Simulation summary

* CuAlSnS4 (space group I-4): HSE06 volume of the unit cell (14 atoms) 311.0 Å³, volume per atom 22.22 Å³
* rhombohedral CdYAsSe (space group R3m): r2SCAN cell volume V (hexagonal axes) 378.1 Å³, number of atoms in the cell 12
* YSc(OH)6 (space group R-3): r2SCAN+rVV10 unit cell volume (hexagonal axes, 168 atoms) 1571 Å³
* monoclinic Ti2NbVN4 (space group C2/m): MACE-MPA-0 (machine-learned potential) conventional cell volume 154.3 Å³, number of formula units Z 2
* KPaF6 (space group P-31c): r2SCAN volume of the unit cell 320.0 Å³, number of formula units Z 2, volume per atom 20.00 Å³
* cubic Ru3O4 (space group Fd-3m): PBE (remark: doubtful) cell volume 649.2 Å³, number of formula units Z 8, volume per atom 11.59 Å³
* trigonal SrMg2CO (space group P3m1): PBEsol volume of the conventional unit cell (Z = 1) 77.42 Å³, volume per atom 15.48 Å³
* tetragonal AgMg2GaTe4 (space group I-42m): HSE06 conventional cell volume 517.1 Å³, number of atoms in the cell 16
* monoclinic NiTeO3·H2O (space group P2_1): r2SCAN+U cell volume V 196.5 Å³, number of atoms in the cell 16
* TaIr2In (space group Fm-3m): r2SCAN cell volume 266.0 Å³, number of formula units Z 4
* brownmillerite-type Sr2Fe2O5 (space group Ima2): r2SCAN+U unit cell volume 489.6 Å³, number of atoms in the cell 36
* hexagonal U3MnSb5 (space group P6_3/mcm): r2SCAN unit-cell volume 462.4 Å³, number of formula units Z 2, volume per atom 25.69 Å³